TeSe5 (C2, no. 5) by r²SCAN+rVV10 => magnetic moment per formula unit 0.00 μB
LiAu2Cd (I-4m2, no. 119) by r²SCAN => magnetic moment per formula unit 0.00 μB
monoclinic SrNb2O6 by r²SCAN => magnetic moment per formula unit 0.00 μB
Rb6CdBr8F32 (P222) by r²SCAN+rVV10 => magnetic moment per formula unit 0.00 μB
La4FeSb2S10 (Pbcm, no. 57) by r²SCAN+D4 (remark: in its own antiferromagnetic order) => magnetic moment per formula unit 0.00 μB
Cu2MgIn2S5 (C2221) by r²SCAN => magnetic moment per formula unit 0.00 μB
CoHfF6 (R-3) by r²SCAN+U => magnetic moment per formula unit 0.00 μB
Fe3RuRh6 (P21/m, no. 11) by r²SCAN => magnetic moment per formula unit 0.00 μB
Ba2SrLaRuZnO8 (Amm2, no. 38) by HSE06 (remark: another spin order may be lower) => magnetic moment per formula unit 3.00 μB
HfSnO4 (P2/c, no. 13) by r²SCAN+rVV10 => magnetic moment per formula unit 0.00 μB
perovskite KCuF3 (I4/mcm, no. 140) by HSEsol (remark: in its own antiferromagnetic order) => magnetic moment per formula unit 0.00 μB
AlBAs2 (I-42d, no. 122) by r²SCAN => magnetic moment per formula unit 0.00 μB
LuNbN2 (P63/mmc, no. 194) by rev-vdW-DF2 => magnetic moment per formula unit 0.00 μB
RbKGe2I6 (P1, no. 1) by r²SCAN => magnetic moment per formula unit 0.00 μB
MnRh5 (Amm2, no. 38) by r²SCAN => magnetic moment per formula unit 0.00 μB
La2CoNbS6 (P4/mmm, no. 123) by GGA-PBEsol (remark: doubtful; another spin order may be lower) => magnetic moment per formula unit 0.56 μB